Computed values

1. As–Te–Se glass (28 at.% As, 65 at.% Te and 7 at.% Se): r2SCAN+rVV10 (remark: a learned potential made the glass; its conductivities tend to be high) k_min(300 K) in the Cahill-Pohl model 0.24 W m-1 K-1, high-temperature minimum thermal conductivity (Cahill model) 0.24 W m-1 K-1, longitudinal wave velocity 2.17 km s⁻¹, transverse sound velocity vt 1.16 km s⁻¹
2. HfAlOx glass (Hf:Al = 57:43): r2SCAN+rVV10 (remark: a learned potential made the glass) k_min(300 K) in the Cahill-Pohl model 1.1 W m-1 K-1, high-temperature minimum thermal conductivity (Cahill model) 1.2 W m-1 K-1, longitudinal wave velocity 5.46 km s⁻¹, transverse sound velocity vt 2.82 km s⁻¹
3. B–N glass (74 at.% B and 26 at.% N, density 2.911 g/cm³): r2SCAN+rVV10 (remark: a learned potential made the glass) k_min(300 K) in the Cahill-Pohl model 1.9 W m-1 K-1, high-temperature minimum thermal conductivity (Cahill model) 4.8 W m-1 K-1, longitudinal wave velocity 13.8 km s⁻¹, transverse sound velocity vt 8.45 km s⁻¹
4. amorphous Al80Ge20 oxide: r2SCAN+rVV10 (remark: a learned potential made the glass) k_min(300 K) in the Cahill-Pohl model 1.3 W m-1 K-1, high-temperature minimum thermal conductivity (Cahill model) 1.7 W m-1 K-1, longitudinal wave velocity 7.34 km s⁻¹, transverse sound velocity vt 3.93 km s⁻¹
5. Sb–Te–Se–S glass (24 at.% Sb, 28 at.% Te, 28 at.% Se and 20 at.% S): r2SCAN+rVV10 (remark: a learned potential made the glass; its conductivities tend to be high) k_min(300 K) in the Cahill-Pohl model 0.27 W m-1 K-1, high-temperature minimum thermal conductivity (Cahill model) 0.27 W m-1 K-1, longitudinal wave velocity 2.30 km s⁻¹, transverse sound velocity vt 1.28 km s⁻¹
6. ZnInZrOx glass (Zn:In:Zr = 64:22:14): r2SCAN+rVV10 (remark: a learned potential made the glass) k_min(300 K) in the Cahill-Pohl model 0.95 W m-1 K-1, high-temperature minimum thermal conductivity (Cahill model) 1.1 W m-1 K-1, longitudinal wave velocity 5.22 km s⁻¹, transverse sound velocity vt 2.56 km s⁻¹
7. titanium tellurium oxide glass (Ti0.85Te0.15O2): r2SCAN+rVV10 (remark: a learned potential made the glass) k_min(300 K) in the Cahill-Pohl model 1.1 W m-1 K-1, high-temperature minimum thermal conductivity (Cahill model) 1.2 W m-1 K-1, longitudinal wave velocity 5.63 km s⁻¹, transverse sound velocity vt 3.02 km s⁻¹
8. amorphous Hf57La43 oxynitride with 28% N: r2SCAN+rVV10 (remark: a learned potential made the glass) k_min(300 K) in the Cahill-Pohl model 0.76 W m-1 K-1, high-temperature minimum thermal conductivity (Cahill model) 0.82 W m-1 K-1, longitudinal wave velocity 4.47 km s⁻¹, transverse sound velocity vt 2.26 km s⁻¹
9. Si-Sr-O-N glass (cation ratio Si:Sr = 70:30, N/(N+O) = 0.67): r2SCAN+rVV10 (remark: a learned potential made the glass) k_min(300 K) in the Cahill-Pohl model 1.1 W m-1 K-1, high-temperature minimum thermal conductivity (Cahill model) 1.3 W m-1 K-1, longitudinal wave velocity 6.33 km s⁻¹, transverse sound velocity vt 3.55 km s⁻¹
10. HfScOx glass (Hf:Sc = 50:50): r2SCAN+rVV10 (remark: a learned potential made the glass) k_min(300 K) in the Cahill-Pohl model 1.0 W m-1 K-1, high-temperature minimum thermal conductivity (Cahill model) 1.2 W m-1 K-1, longitudinal wave velocity 5.44 km s⁻¹, transverse sound velocity vt 2.77 km s⁻¹
11. amorphous Ti54Nb26Bi20 oxide: r2SCAN+rVV10 (remark: a learned potential made the glass) k_min(300 K) in the Cahill-Pohl model 0.89 W m-1 K-1, high-temperature minimum thermal conductivity (Cahill model) 0.99 W m-1 K-1, longitudinal wave velocity 4.73 km s⁻¹, transverse sound velocity vt 2.56 km s⁻¹
12. Si3N glass (density 2.549 g/cm³): r2SCAN+rVV10 (remark: a learned potential made the glass) k_min(300 K) in the Cahill-Pohl model 1.2 W m-1 K-1, high-temperature minimum thermal conductivity (Cahill model) 1.6 W m-1 K-1, longitudinal wave velocity 8.34 km s⁻¹, transverse sound velocity vt 4.76 km s⁻¹
13. C:H glass (44 at.% H, density 1.587 g/cm³): r2SCAN+rVV10 (remark: a learned potential made the glass) k_min(300 K) in the Cahill-Pohl model 1.6 W m-1 K-1, high-temperature minimum thermal conductivity (Cahill model) 2.2 W m-1 K-1, longitudinal wave velocity 7.36 km s⁻¹, transverse sound velocity vt 3.88 km s⁻¹
14. Sn–Ge–Sb–Te glass (12 at.% Sn, 30 at.% Ge, 19 at.% Sb and 39 at.% Te): r2SCAN+rVV10 (remark: a learned potential made the glass; its conductivities tend to be high) k_min(300 K) in the Cahill-Pohl model 0.31 W m-1 K-1, high-temperature minimum thermal conductivity (Cahill model) 0.31 W m-1 K-1, longitudinal wave velocity 2.62 km s⁻¹, transverse sound velocity vt 1.46 km s⁻¹
15. amorphous Hf47Ti29Lu24 oxide: r2SCAN+rVV10 (remark: a learned potential made the glass) k_min(300 K) in the Cahill-Pohl model 0.93 W m-1 K-1, high-temperature minimum thermal conductivity (Cahill model) 1.0 W m-1 K-1, longitudinal wave velocity 4.83 km s⁻¹, transverse sound velocity vt 2.53 km s⁻¹
16. HfScZrSiOx glass (Hf:Sc:Zr:Si = 59:17:15:9): r2SCAN+rVV10 (remark: a learned potential made the glass) k_min(300 K) in the Cahill-Pohl model 0.97 W m-1 K-1, high-temperature minimum thermal conductivity (Cahill model) 1.1 W m-1 K-1, longitudinal wave velocity 5.20 km s⁻¹, transverse sound velocity vt 2.67 km s⁻¹
17. Hf-Al-O-N glass (cation ratio Hf:Al = 57:43, N/(N+O) = 0.21): r2SCAN+rVV10 (remark: a learned potential made the glass) k_min(300 K) in the Cahill-Pohl model 1.1 W m-1 K-1, high-temperature minimum thermal conductivity (Cahill model) 1.2 W m-1 K-1, longitudinal wave velocity 5.47 km s⁻¹, transverse sound velocity vt 2.90 km s⁻¹
18. B–C glass (44 at.% B and 56 at.% C, density 2.977 g/cm³): r2SCAN+rVV10 (remark: a learned potential made the glass; the glass is under strong stress) k_min(300 K) in the Cahill-Pohl model 1.9 W m-1 K-1, high-temperature minimum thermal conductivity (Cahill model) 5.1 W m-1 K-1, longitudinal wave velocity 14.6 km s⁻¹, transverse sound velocity vt 8.51 km s⁻¹
19. HfAlOx glass (Hf:Al = 59:41): r2SCAN+rVV10 (remark: a learned potential made the glass) k_min(300 K) in the Cahill-Pohl model 1.0 W m-1 K-1, high-temperature minimum thermal conductivity (Cahill model) 1.2 W m-1 K-1, longitudinal wave velocity 5.30 km s⁻¹, transverse sound velocity vt 2.78 km s⁻¹
20. AlSnInGaOx glass (Al:Sn:In:Ga = 35:31:20:14): r2SCAN+rVV10 (remark: a learned potential made the glass) k_min(300 K) in the Cahill-Pohl model 1.1 W m-1 K-1, high-temperature minimum thermal conductivity (Cahill model) 1.2 W m-1 K-1, longitudinal wave velocity 5.70 km s⁻¹, transverse sound velocity vt 3.00 km s⁻¹
21. amorphous Hf54La46 oxynitride with 33% N: r2SCAN+rVV10 (remark: a learned potential made the glass) k_min(300 K) in the Cahill-Pohl model 0.73 W m-1 K-1, high-temperature minimum thermal conductivity (Cahill model) 0.78 W m-1 K-1, longitudinal wave velocity 4.33 km s⁻¹, transverse sound velocity vt 2.20 km s⁻¹
22. SiC4 glass (density 2.629 g/cm³): r2SCAN+rVV10 (remark: a learned potential made the glass) k_min(300 K) in the Cahill-Pohl model 1.7 W m-1 K-1, high-temperature minimum thermal conductivity (Cahill model) 3.0 W m-1 K-1, longitudinal wave velocity 11.2 km s⁻¹, transverse sound velocity vt 6.51 km s⁻¹
23. SnAlInOx glass (Sn:Al:In = 45:28:27): r2SCAN+rVV10 (remark: a learned potential made the glass) k_min(300 K) in the Cahill-Pohl model 1.0 W m-1 K-1, high-temperature minimum thermal conductivity (Cahill model) 1.2 W m-1 K-1, longitudinal wave velocity 5.61 km s⁻¹, transverse sound velocity vt 2.88 km s⁻¹
24. amorphous Si64Al27Ti9 oxide: r2SCAN+rVV10 (remark: a learned potential made the glass) k_min(300 K) in the Cahill-Pohl model 1.0 W m-1 K-1, high-temperature minimum thermal conductivity (Cahill model) 1.2 W m-1 K-1, longitudinal wave velocity 5.74 km s⁻¹, transverse sound velocity vt 3.34 km s⁻¹
25. amorphous Si58Al33Sr9 oxide: r2SCAN+rVV10 (remark: a learned potential made the glass) k_min(300 K) in the Cahill-Pohl model 1.1 W m-1 K-1, high-temperature minimum thermal conductivity (Cahill model) 1.3 W m-1 K-1, longitudinal wave velocity 6.00 km s⁻¹, transverse sound velocity vt 3.56 km s⁻¹
26. TaSiHfOx glass (Ta:Si:Hf = 44:31:25): r2SCAN+rVV10 (remark: a learned potential made the glass) k_min(300 K) in the Cahill-Pohl model 0.78 W m-1 K-1, high-temperature minimum thermal conductivity (Cahill model) 0.84 W m-1 K-1, longitudinal wave velocity 4.13 km s⁻¹, transverse sound velocity vt 2.31 km s⁻¹
27. LaZrHfOx glass (La:Zr:Hf = 50:40:10): r2SCAN+rVV10 (remark: a learned potential made the glass) k_min(300 K) in the Cahill-Pohl model 0.84 W m-1 K-1, high-temperature minimum thermal conductivity (Cahill model) 0.92 W m-1 K-1, longitudinal wave velocity 4.84 km s⁻¹, transverse sound velocity vt 2.52 km s⁻¹
28. Ag–Sb–Te glass (3.9 at.% Ag, 33.6 at.% Sb and 62.5 at.% Te): r2SCAN+rVV10 (remark: a learned potential made the glass; its conductivities tend to be high) k_min(300 K) in the Cahill-Pohl model 0.23 W m-1 K-1, high-temperature minimum thermal conductivity (Cahill model) 0.23 W m-1 K-1, longitudinal wave velocity 2.14 km s⁻¹, transverse sound velocity vt 1.13 km s⁻¹